Simulation summary

Hg₄Te₂SeS (I4̄2m, tetragonal) was studied in HSE06, where its calculated band gap equals 0.0 eV.

BaCuP₂ (Cmcm, orthorhombic) was studied in r2SCAN, where its quadrupole coupling size (Cu) equals 8.50 MHz and its highest NQR line (Cu) equals 4.43 MHz.

Within r2SCAN, the (100) surface plane of Cs₂CrO₄ (Pnma, orthorhombic) (terminated by Cs over 2 O, O, Cr and O, from the bulk band edges) is found to have a surface ionization energy of 6.2 eV.

Within r²SCAN+rVV10, Ba₂MnSe₃ (Cmcm, orthorhombic) (remark: elastically unstable) is found to have an elastic constant (C11) of 72.0 GPa, an elastic constant (C12) of 26.2 GPa, an elastic constant (C13) of 12.0 GPa, an elastic constant (C22) of 38.4 GPa, an elastic constant (C23) of 15.4 GPa and an elastic constant (C33) of 43.6 GPa.

Within r2SCAN, Ba₂Sr₂Zn₃ (R3̄m, rhombohedral) is found to have a formation energy of -0.1 eV/atom.

Na₂GaCrF₈ (Cmmm, orthorhombic) was studied in r²SCAN+U, where its nearest neighbours (Ga–F) equals 1.82 Å, its nearest neighbours (Cr–F) equals 1.86 Å and its nearest neighbours (Na–F) equals 2.19 Å.

Sc₂GaAs (Cmcm, orthorhombic) was studied in r2SCAN, where its elastic constant (C11) equals 138 GPa, its elastic constant (C12) equals 48.9 GPa, its elastic constant (C13) equals 62.6 GPa, its elastic constant (C22) equals 169 GPa, its elastic constant (C23) equals 37.0 GPa and its elastic constant (C33) equals 153 GPa.

a-Si-Mg-O (cation ratio Si:Mg = 55:45) was studied in r²SCAN+rVV10 (remark: a learned potential made the glass), where its Cahill-Pohl minimum thermal conductivity at 300 K equals 1.2 W/(m K), its Cahill-Pohl minimum thermal conductivity at high temperature equals 1.4 W/(m K), its longitudinal speed of sound equals 6.44 km/s and its transverse speed of sound equals 3.56 km/s.

Within r²SCAN with spin–orbit coupling, chalcopyrite LiInTe₂ is found to have a undoped conductivity over relaxation time (a, 900 K) of 0.00013 ×10¹⁸ per Ω m s and a undoped conductivity over relaxation time (c, 900 K) of 9e-05 ×10¹⁸ per Ω m s.

LaRu₃Si₂ (P6/mmm, hexagonal) was studied in r2SCAN, where its wavelength (dip in reflectance) equals 520 nm and its reflectance (dip in reflectance) equals 45 %.

Pd₂Ag₂Zn (I4/mmm, tetragonal) was studied in r2SCAN (remark: metallic, and in good metals electrons carry most of the heat), where its bulk over shear modulus equals 3.02, its longitudinal sound speed equals 4.26 km/s, its transverse sound speed equals 2.04 km/s, its mean sound speed equals 2.30 km/s, its Debye temperature equals 275 K and its minimum lattice thermal conductivity equals 0.75 W/(m K).

YPtGa2 (Cmcm) was studied in r2SCAN, where its plasma frequency equals 4.36 eV, its rms Fermi velocity equals 6.21 ×10⁵ m/s, its resistivity times mean free path equals 17.0 ×10⁻¹⁶ Ω m², its lowest plasma frequency equals 3.87 eV, its highest plasma frequency equals 5.02 eV and its resistivity times mean free path along best axis equals 12.7 ×10⁻¹⁶ Ω m².